Computed values

r2SCAN+U shifted to the HSE06 gap run on CsMo3O9 (space group C2/m) finished: refractive index nb at 589 nm = 1.39, refractive index at 589 nm in a direction 22° from the a axis = 2.25, 589 nm refractive index for polarization 26° off the c-axis = 2.92
DFT-r2SCAN run on CdSc3Zn2 (space group P4/mmm) finished: average volume per atom = 19.6 Å^3/atom
DFT-r2SCAN run on As2Ba2CaF4Zn2 (space group I4/mmm), (105)-oriented surface finished: surface ionisation energy = 3.33 eV
DFT-r2SCAN run on Ag7SbSe6 (space group R3) finished: ρλ product along the least favorable axis = 438 ×10⁻¹⁶ Ω m²